Calculated properties

At the r2SCAN meta-GGA level, TaVMn2 (space group P4/mmm) shows a cell volume V of 51.68 Å³, a number of formula units Z of 1 and a volume per atom of 12.92 Å³.